With r²SCAN, we obtain for V5Zn2Ga2 (C2/m) a states at the Fermi level per eV per atom of its element (V 3d) of 0.93, a states at the Fermi level per eV per atom of its element (Zn 3d) of 0.016, a states at the Fermi level per eV per atom of its element (Ga 4s) of 0.019 and a states at the Fermi level per eV per atom of its element (Ga 4p) of 0.15.
Calculations on Y5MgIn6 (Immm) with r²SCAN yield a states at the Fermi level per eV per atom of its element (Y 4d) of 0.88, a states at the Fermi level per eV per atom of its element (In 5s) of 0.036 and a states at the Fermi level per eV per atom of its element (In 5p) of 0.26.
Calculations on Ra3PuSe7 (Imm2) with r²SCAN+rVV10 shifted to the HSE06 gap yield a calculated onset above band gap of 0.27 eV, an onset of direct absorption at 10 per μm of 1.67 eV, a direct absorption at 589 nm of 9.8 per μm and an efficiency of an ideal solar cell 0.5 μm thick by direct absorption of 25.4 %.
Calculations on YAgSeS (P21) with r²SCAN yield a mean on site force constant (Ag) of 44 N/m, a mean on site force constant (Y) of 107 N/m, a mean on site force constant (Se) of 102 N/m and a mean on site force constant (S) of 98 N/m.
Calculations on CsB9H14(100) surface (P-1) (outermost layer H (out of CsH), subsurface a half layer of H, a half layer of H, Cs (out of CsH) and B, from the bulk band edges) with r²SCAN yield a surface electron affinity of 1.8 eV.
Calculations on Zr4CSb2As (P-3m1) with r²SCAN yield a field gradient Vzz (C) of 0.03 ×10²¹ V/m², a field gradient Vzz (Sb) of -7.51 ×10²¹ V/m², a field gradient's asymmetry (Sb) of 0.00, a quadrupole coupling size (Sb) of 98.6 MHz, a highest NQR line (Sb) of 29.6 MHz and a field gradient Vzz (As) of 1.91 ×10²¹ V/m².
With r²SCAN, we obtain for YAu2Si2 (I4/mmm) a net moment of 0.0 μB per atom.
Calculations on La3Ac(112) surface (I4/mmm) with r²SCAN yield a surface energy of 0.7 J/m².
Calculations on Cu2MgSnTe4 (I-42m) with r²SCAN+rVV10 yield a mean electron mass of 0.26 electron masses.
Calculations on VCrP (P-62m) with r²SCAN yield a mean Bader basin volume (V) of 9.5 Å³, a mean Bader basin volume (Cr) of 10.3 Å³ and a mean Bader basin volume (P) of 15.6 Å³.
Calculations on ZnAlPS (R3m) with r²SCAN yield a largest Pockels coefficient of 1.76 pm/V, a largest n3r of 28.1 pm/V and a largest n3r over the permittivity along the field of 3.04 pm/V.
With r²SCAN with HSE06 band edges, we obtain for Si on Al's site in Ba2AlNbO6 (Fm-3m) (remark: further charges may be stable) an emission width at 300 K (hole capture at charge 0) of 0.63 eV.
With r²SCAN+U, we obtain for Rb3NiO3 (C2/m) a Curie Weiss temperature of 18 K.
Calculations on RhBi (Pnma) with r²SCAN yield a unscreened plasma energy of free electrons of 3.39 eV, a least unscreened plasma energy over polarisations of 3.02 eV, a lowest plasmon of 17.72 eV, a sunlight absorbed by an opaque piece of 45 %, a daylight through a 10 nm film of 24 % and a width of hyperbolic range of 0.00 eV.
Calculations on TaWCo6 (Pmm2) with MS-PBEl yield a density of states within about 0.2 eV of the Fermi level of 0.593 states/eV per atom, a spin polarisation near the Fermi level of -2.20 % and a largest spin moment on one atom of 1.081 μB.
With r²SCAN, we obtain for La3RhAg2 (Cmmm) a mean interband ε2 from 800 to 2500 nm of 28.
With r²SCAN, we obtain for ZrNbMn2 (P4/mmm) an interband ε2 (0.5 eV) of 45, an interband ε2 (0.75 eV) of 36, an interband ε2 (1 eV) of 26, an interband ε2 (1.25 eV) of 23, an interband ε2 (1.5 eV) of 23 and an interband ε2 (2 eV) of 19.
Calculations on Pd2Ge (I4/mmm) with r²SCAN yield a permittivity at 633 nm (ε1) of -6.2 and a permittivity at 633 nm (ε2) of 13.
Calculations on ErPtGe (Pnma) with r²SCAN (remark: 4f moments left out) yield a net moment of 0.0 μB per atom.
With r²SCAN, we obtain for TiTa2Rh (P4mm) an elastic constant (C11) of 259 GPa, an elastic constant (C12) of 210 GPa, an elastic constant (C13) of 154 GPa, an elastic constant (C33) of 270 GPa, an elastic constant (C44) of 91.0 GPa and an elastic constant (C66) of 86.9 GPa.
With r²SCAN, we obtain for Pd2PtSe3 (P42/mbc) a net moment of 0.0 μB per atom.
Calculations on CuSbSe2 (Pm) with r²SCAN+rVV10 yield an exfoliation energy of 24.5 meV/Å², an exfoliation energy of 166 meV/atom, a layer step in vacuum level of 1.06 eV and a layer thickness between outermost nuclei of 1.41 Å.
Calculations on BaMoO4 (C2/m) with r²SCAN yield an energy above hull of 65 meV/atom, a cohesive energy of 5.87 eV/atom and a density of 4.39 g/cm³. In the lab, BaMoO4 (I41/a) shows a density of 4.975 g/cm³ (298 K).
Calculations on V6PdGa (Pm-3) with MACE-MPA-0 (machine-learned potential) yield a volume of 14 Å³ per atom.
Calculations on LaNiCN (P4/nmm) with r²SCAN yield a states at the Fermi level of 0.33 per eV per atom.
With r²SCAN+rVV10, we obtain for Cu(001)/MoSi2(101) (molybdenum disilicide structure) a work of separation of 3.29 J/m², a work of adhesion (at most twice the metal's surface energy) of 3.29 J/m², a contact angle of 51 degrees and a spacing of 1.73 Å.
With r²SCAN, we obtain for Sc5Au2Sb (I4/mcm) a states at the Fermi level per eV per atom of its element (Sc 3d) of 1.05, a states at the Fermi level per eV per atom of its element (Au 5d) of 0.087, a states at the Fermi level per eV per atom of its element (Sb 5s) of 0.013 and a states at the Fermi level per eV per atom of its element (Sb 5p) of 0.15.
With PET-MAD-S 1.6+D3(BJ) (machine-learned potential), we obtain for LaSc2F3At6 (Cm) a bulk modulus of 30 GPa.
Calculations on Hf9HgSn2 (P4/mmm) with r²SCAN yield a shear modulus of 59 GPa and a Young's modulus of 151 GPa.
With r²SCAN+U shifted to the HSE06 gap, we obtain for glaserite-type Na3Fe(PO4)2 a refractive index at 589 nm (at 10° from c) of 1.71, a refractive index at 589 nm (along b) of 1.74 and a refractive index at 589 nm (at 12° from a) of 1.75.
With r²SCAN, we obtain for La2Fe3IrGe4 (P-4m2) a field gradient Vzz (La) of -5.95 ×10²¹ V/m², a field gradient's asymmetry (La) of 0.34, a quadrupole coupling size (La) of 29.7 MHz and a highest NQR line (La) of 6.28 MHz.
With r²SCAN, we obtain for TlCr2SnO8 (C2/m) a Curie temperature of 74 K, a mean field temperature of 135 K, a Curie Weiss temperature of 135 K and a magnon bandwidth of 236 meV.